Computed values

Task: estimate the DFT (r2SCAN) result for In2ZnCu2S5 (Cm).
Answer: effective LO phonon energy ħω_LO 35 meV

Task: estimate the r²SCAN+rVV10 result for Ru2O7S (P-1).
Answer: atomic volume 11.4 Å³ per atom

Task: estimate the DFT (LDA) result for VCdO3 (Cmcm) (remark: doubtful: it includes the strain energy of another functional's geometry).
Answer: formation enthalpy -2.06 eV/atom

Q: What does DFT (r2SCAN) give for Ba2ZnGa3Al4 (P-4m2)?
A: The unscreened Drude plasma energy is 3.62 eV, the minimum Drude plasma frequency over polarization directions is 1.73 eV, the lowest plasmon energy ħω_pl is 11.99 eV, the αs (opaque sample) is 41 %, the visible transmittance T_vis at a film thickness of 10 nm is 15 % and the spectral width of the hyperbolic regime is 0.00 eV.

Task: estimate the DFT (r2SCAN) result for Ga3Pt4ZrCa2 (P-4m2).
Answer: spectral width of the hyperbolic regime 0.00 eV and mean imaginary part of the interband dielectric function from 800 to 2500 nm 41

Q: What does r²SCAN with HSE06 band edges give for O on P's site in MgSiAsP (Cc)?
A: The emission linewidth at 300 K for hole capture by the 0 charge state is 0.37 eV.

Q: What does DFT (r2SCAN) give for VMnKS3 (Cmcm)?
A: The atomic volume is 21.2 Å³ per atom.

Task: estimate the r²SCAN+U result for MnCuBi2O6 (C2).
Answer: unsigned on-site spin magnetic moment (Cu, w/ SOC) 0.61 μ_B, unsigned on-site spin magnetic moment (Mn, w/ SOC) 2.70 μ_B and spin contribution to the total magnetic moment with SOC 3.99 μB per formula unit

Q: What does r²SCAN+U shifted to the HSE06 gap give for Cr2PO4Br (P21/c)?
A: The optical absorption edge at 1 μm⁻¹ (direct transitions only) is 3.59 eV, the calculated absorption onset relative to the band gap is 0.03 eV, the optical absorption edge at 10 μm⁻¹ (direct transitions only) is 5.62 eV, the coefficient of direct absorption for 589 nm light is 0.00 per μm and the ideal solar cell efficiency for a 0.5 μm thick absorber with direct absorption only is 0.7 %.

Q: What does DFT (r2SCAN) give for InIrSc (P-62m)?
A: The imaginary part of the dielectric constant due to interband transitions at 3 eV is 18 and the imaginary part of the dielectric constant due to interband transitions at 5 eV is 11.

Task: estimate the r²SCAN+rVV10 result for UO2(C2O4)·3H2O (P21/c).
Answer: elastic stiffness constant C44 5.9 GPa, elastic stiffness constant C55 22.6 GPa, elastic stiffness constant C66 3.7 GPa, elastic stiffness constant C15 10.0 GPa, elastic stiffness constant C25 8.8 GPa and elastic stiffness constant C35 15.0 GPa

Q: What does DFT (r2SCAN) give for Li migration by the interstitial mechanism in SiC (F-43m) (3C, charge +1)?
A: The 3D migration barrier is 2.03 eV.

Q: What does DFT (r2SCAN) give for PbSrTe2 (R-3m)?
A: The r²SCAN energy gap without spin-orbit interaction is 1.97 eV.

Task: estimate the DFT (r2SCAN) result for a (0001)-oriented Hg surface (P6/mmm).
Answer: surface energy σ 0.28 J/m²

Q: What does DFT (PBEsol) give for Fe5W (P-62m) (with the lattice vectors of WNi5)?
A: The average nearest-neighbor distance is 2.454 angstrom and the mean distance d_avg of the 12 nearest atoms from the Fe site is 2.502 angstrom.

Q: What does DFT (r2SCAN) give for FeMnV2 (P4/mmm)?
A: The V-3d N(EF) per eV per V atom is 0.41, the Mn-3d N(EF) per eV per Mn atom is 0.23 and the Fe-3d N(EF) per eV per Fe atom is 0.16.